DFT results

Q: What does PET-OMAD-S+D3(BJ) (machine-learned potential) give for La$_{5}$Sb$_{8}$Sc$_{3}$ [R$\bar{3}$m]?
A: The unit cell volume (hexagonal axes) is 1389 Å³, the number of formula units Z is 3 and the volume per atom is 28.93 Å³.

Q: What does r2SCAN+rVV10 give for MnTaTe$_{2}$ [P3m1]?
A: The unit cell volume is 103.0 Å³ and the number of atoms in the cell is 4.

Q: What does PET-MAD-S 1.6+D3(BJ) (machine-learned potential) give for O$_{8}$Si$_{3}$Zr [Fmm2]?
A: The conventional cell volume (Z = 4) is 975.5 Å³.

Q: What does DFT-PBEsol give for Ag$_{2}$S$_{5}$Sc$_{2}$Zn [Cm]?
A: The volume of the conventional unit cell is 447.9 Å³ and the number of formula units Z is 2.

Q: What does DFT-HSE06 give for GaO$_{2}$Tl [R32]?
A: The conventional cell volume (hexagonal axes) is 380.6 Å³, the number of formula units Z is 6 and the volume per atom is 15.86 Å³.

Task: estimate the Stillinger-Weber (force field) result for CdSSeZn [R3m].
Answer: volume of the conventional unit cell (hexagonal axes) 285.9 Å³ and number of formula units Z 3

Task: estimate the DFT-PBEsol result for vacancy-ordered double perovskite Cs2PtCl6 [Fm-3m].
Answer: volume of the conventional unit cell 1055 Å³, number of formula units Z 4 and volume per atom 29.32 Å³

Q: What does DFT-r2SCAN give for K$_{2}$O$_{6}$PtRh$_{2}$ [C2/m]?
A: The unit cell volume (22 atoms) is 301.2 Å³.

Q: What does SOGGA11 give for A-type Lu2O3 [P-3m1]?
A: The volume of the unit cell is 65.82 Å³ and the number of formula units Z is 1.

Q: What does DFT-r2SCAN give for CoPt2Pd2 [I4mm]?
A: The conventional cell volume is 143.7 Å³, the number of atoms in the cell is 10 and the volume per atom is 14.37 Å³.

Task: estimate the DFT-PBE result for O$_{8}$Ti$_{3}$V [C222].
Answer: volume of the conventional unit cell 275.8 Å³ and number of atoms in the cell 24

Task: estimate the MACE-MPA-0 (machine-learned potential) result for CuNi3O4 [Fmmm].
Answer: unit cell volume (32 atoms) 350.5 Å³ and volume per atom 10.95 Å³

Q: What does DFT-r2SCAN give for Al$_{2}$MoO$_{6}$ [P4$_{2}$/mnm]?
A: The unit-cell volume (18 atoms) is 172.4 Å³.

Q: What does r2SCAN+rVV10 give for Hf$_{2}$N$_{2}$Ti [R$\bar{3}$m]?
A: The cell volume (hexagonal axes) is 193.2 Å³, the number of formula units Z is 3 and the volume per atom is 12.88 Å³.

Task: estimate the DFT-PBEsol result for GaInNSb [Pm].
Answer: unit cell volume 174.6 Å³ and number of formula units Z 2

Q: What does DFT-PBEsol give for Cd$_{3}$S$_{2}$Se [I$\bar{4}$m2]?
A: The cell volume V is 310.9 Å³, the number of formula units Z is 2 and the volume per atom is 25.91 Å³.

Q: What does DFT-HSE06 give for Ni$_{3}$Ta [Pm$\bar{3}$m]?
A: The unit cell volume is 48.29 Å³ and the number of atoms in the cell is 4.

Q: What does PET-MAD-S 1.6 (machine-learned potential) give for BrCl$_{2}$Cs$_{3}$ [P$\bar{6}$m2]?
A: The volume of the unit cell (Z = 1) is 265.9 Å³.

Task: estimate the DFT-PBEsol result for O$_{2}$SSeSr$_{2}$ [Cm] (remark: doubtful: the cells may differ in a second way, such as a distortion that only some of them made, so their differences needn't come from the stated change).
Answer: unit cell volume (12 atoms) 253.7 Å³

Q: What does PET-OMat-S (machine-learned potential) give for W3TiN4 [P3m1]?
A: The volume of the unit cell is 95.88 Å³ and the number of atoms in the cell is 8.

Q: What does DFT-r2SCAN give for D024 Pd$_{3}$Ti [P6$_{3}$/mmc]?
A: The cell volume is 236.2 Å³ and the number of atoms in the cell is 16.

Q: What does DFT-r2SCAN give for FePdPt$_{6}$ [P4/mmm]?
A: The volume of the conventional unit cell (Z = 1) is 119.3 Å³.

Task: estimate the r2SCAN+rVV10 result for As$_{2}$Hg [P$\bar{3}$m1].
Answer: unit cell volume (3 atoms) 80.70 Å³ and volume per atom 26.90 Å³

Q: What does DFT-r2SCAN give for CrSi$_{4}$Ti [F222]?
A: The volume of the unit cell is 309.8 Å³, the number of atoms in the cell is 24 and the volume per atom is 12.91 Å³.